Compound  Symmetry  Theory  Anisotropic Eliashberg Tc [K]
YTe3  Cmcm  anisotropic Eliashberg theory in PBEsol  0.2